Computed values

With a learned potential, harmonic, on a structure that the potential relaxed and DFT didn't, we obtain for Y7CdIn8Te16 (R-3m) (element: Cd) a first phononic band gap edge ratio from a machine-learned interatomic potential (upper/lower, 1 when there is no gap) of 1, a zero-point vibrational energy (ZPVE) from a machine-learning interatomic potential of 17.0 meV per atom, a vibrational entropy at 298 K from a machine-learning potential of 1546 J/(mol K), an average vibrational frequency of Cd from a machine-learning potential of 62 cm-1 and a MLIP-predicted per-axis RMS thermal displacement of Cd atoms at 298 K of 0.176 Å. With PET-MAD, harmonic, on a structure that the potential relaxed and DFT didn't, we obtain for the barium silver carbide BaAgC (C2/m) a first phononic band gap edge ratio from a machine-learned interatomic potential (upper/lower, 1 when there is no gap) of 1, a zero-point vibrational energy (ZPVE) from a machine-learning interatomic potential of 59.0 meV per atom and a vibrational entropy at 298 K from a machine-learning potential of 115.2 J/(mol K). Calculations on the lutetium molybdenum oxide Lu2MoO5 (C2/m) with PET-MAD, harmonic, on a structure that the potential relaxed and DFT didn't yield a first phononic band gap edge ratio from a machine-learned interatomic potential (upper/lower, 1 when there is no gap) of 1.06, a zero-point vibrational energy (ZPVE) from a machine-learning interatomic potential of 60.1 meV per atom and a vibrational entropy at 298 K from a machine-learning potential of 168.0 J/(mol K). With PET-MAD, harmonic, on a structure that the potential relaxed and DFT didn't, we obtain for the yttrium copper oxide YCu3O6 (C2/c) a first phononic band gap edge ratio from a machine-learned interatomic potential (upper/lower, 1 when there is no gap) of 1.02, a zero-point vibrational energy (ZPVE) from a machine-learning interatomic potential of 67.3 meV per atom and a vibrational entropy at 298 K from a machine-learning potential of 189 J/(mol K). With a learned potential, harmonic, on a structure that the potential relaxed and DFT didn't, we obtain for the hafnium titanium nitride Hf3TiN2 (Amm2) a first phononic band gap edge ratio from a machine-learned interatomic potential (upper/lower, 1 when there is no gap) of 1.06, a zero-point vibrational energy (ZPVE) from a machine-learning interatomic potential of 53.3 meV per atom and a vibrational entropy at 298 K from a machine-learning potential of 148.8 J/(mol K). With PET-MAD, harmonic, on a structure that the potential relaxed and DFT didn't, we obtain for LuGa3O6 (P2/m) a first phononic band gap edge ratio from a machine-learned interatomic potential (upper/lower, 1 when there is no gap) of 1, a zero-point vibrational energy (ZPVE) from a machine-learning interatomic potential of 67.1 meV per atom and a vibrational entropy at 298 K from a machine-learning potential of 192 J/(mol K). With PET-MAD, harmonic, on a structure that the potential relaxed and DFT didn't, we obtain for the silver iridium tungsten oxide Ag2IrWO6 (P-1) a first phononic band gap edge ratio from a machine-learned interatomic potential (upper/lower, 1 when there is no gap) of 1.07, a zero-point vibrational energy (ZPVE) from a machine-learning interatomic potential of 60.1 meV per atom and a vibrational entropy at 298 K from a machine-learning potential of 279 J/(mol K). Calculations on SnSc2SiSe6 (P-1) with PET-MAD, harmonic, on a structure that the potential relaxed and DFT didn't yield a first phononic band gap edge ratio from a machine-learned interatomic potential (upper/lower, 1 when there is no gap) of 1.43, a zero-point vibrational energy (ZPVE) from a machine-learning interatomic potential of 30.7 meV per atom and a vibrational entropy at 298 K from a machine-learning potential of 361 J/(mol K). Calculations on NiSi2O5 (P2/c) with PET-OMat, harmonic, on a structure that the potential relaxed and DFT didn't yield a first phononic band gap edge ratio from a machine-learned interatomic potential (upper/lower, 1 when there is no gap) of 1.11, a zero-point vibrational energy (ZPVE) from a machine-learning interatomic potential of 90.4 meV per atom and a vibrational entropy at 298 K from a machine-learning potential of 123.2 J/(mol K). Measurements on Sr2TiO4 (I4/mmm) find a standard entropy of 159.1 J/(mol K) (298 K). Calculations on K2NiF4-type distrontium titanate (Sr2TiO4) with a learned potential, harmonic, on a structure that the potential relaxed and DFT didn't yield a first phononic band gap edge ratio from a machine-learned interatomic potential (upper/lower, 1 when there is no gap) of 1, a zero-point vibrational energy (ZPVE) from a machine-learning interatomic potential of 57.1 meV per atom and a vibrational entropy at 298 K from a machine-learning potential of 156.1 J/(mol K). Calculations on Ba3Al2TiB2O10F2 (Amm2) with a learned potential, harmonic, on a structure that the potential relaxed and DFT didn't yield a first phononic band gap edge ratio from a machine-learned interatomic potential (upper/lower, 1 when there is no gap) of 1.07, a zero-point vibrational energy (ZPVE) from a machine-learning interatomic potential of 79.4 meV per atom and a vibrational entropy at 298 K from a machine-learning potential of 388 J/(mol K). Calculations on ZnNi2GeO5 (P21/m) with PET-OMat, harmonic, on a structure that the potential relaxed and DFT didn't yield a first phononic band gap edge ratio from a machine-learned interatomic potential (upper/lower, 1 when there is no gap) of 1.02, a zero-point vibrational energy (ZPVE) from a machine-learning interatomic potential of 64.1 meV per atom and a vibrational entropy at 298 K from a machine-learning potential of 166.5 J/(mol K).